Bi2MnGaO6 [P1] was studied in r2SCAN+U and HSE06 (remark: signs depend on the cell's orientation), where its piezoelectric stress coefficient e21 equals -1.78 C m⁻², its piezoelectric stress coefficient e22 equals -3.28 C m⁻², its piezoelectric stress coefficient e23 equals -0.40 C m⁻², its piezoelectric stress coefficient e24 equals -0.13 C m⁻², its piezoelectric stress coefficient e25 equals 0.47 C m⁻² and its piezoelectric stress coefficient e26 equals 0.27 C m⁻². Within DFT-HSE06, LiMnIn2Cl5 [Cmc21] is found to have a largest magnitude of the magnetisation integrated over one Mn-centred atomic sphere of 4.50 μB. Within DFT-HSE06, the (110) surface of Rb5Cl4I [I4/mmm] (10.1 Å film) is found to have a calculated minimum vertical band gap of 5.082 eV. Tl2CeBr6 [R-3] was studied in r2SCAN+rVV10, where its density-of-states mass of conduction electrons equals 38 m0, its effective density of states for electrons at T = 300 K equals 5.8e+21 per cm³, its gap to the next-higher conduction band equals 0.16 eV, its hole mass equals 3.7 m0, its density of states effective mass of holes equals 11 m0 and its effective DOS N_v (T = 300 K) equals 9.7e+20 per cm³. A self-trapped electron in Mg2SeS [P3m1] was studied in DFT-r2SCAN (remark: no self-trapped carrier was found), where its energy gain upon self-trapping equals 0.00 eV. Within rVV10, SiSbTe3 [R-3] (remark: doubtful: the gap is so narrow that the bands may be inverted) is found to have a hole effective mass m_h* harmonically averaged over directions of 0.233 m0. Within r2SCAN+rVV10 and r2SCAN, tungstenite (WS2) [P63/mmc] is found to have a mean energy of the longitudinal polar phonons of 47 meV. Within DFT-r2SCAN, ScFe4In [F-43m] is found to have a C_abs/V of a small sphere in water (400–700 nm) of 17 μm²/μm³ and a C_abs/V of a small sphere in water (700–1350 nm) of 5.7 μm²/μm³. Within r2SCAN+rVV10, C14H15FN2O2S [P-1] is found to have an average net Bader charge per C atom of 0.29 e, an average net Bader charge per H atom of 0.11 e, an average net Bader charge per O atom of -1.20 e, an average net Bader charge per N atom of -1.30 e, an average net Bader charge per S atom of -0.07 e and an average net Bader charge per F atom of -0.70 e. Heusler ErPd2Sn was studied in DFT-r2SCAN, where its mean Bader basin volume V_Bader of Er equals 14.4 Å³, its mean Bader basin volume V_Bader of Pd equals 20.1 Å³ and its mean Bader basin volume V_Bader of Sn equals 20.6 Å³. Within DFT-r2SCAN, HfAu3 [I4/mmm] is found to have a hafnium 5d occupation number per atom of 3.1, an occupied Hf 5d band centre relative to E_F of -3.26 eV, a gold 5d occupation number per atom of 9.6 and an occupied Au 5d band centre relative to E_F of -5.12 eV. Within DFT-r2SCAN, HfNbTa2Ge2 [Cmcm] (at 5 GPa) is found to have an average DOS within approximately ±0.4 eV of the Fermi level of 0.396 states/eV per atom.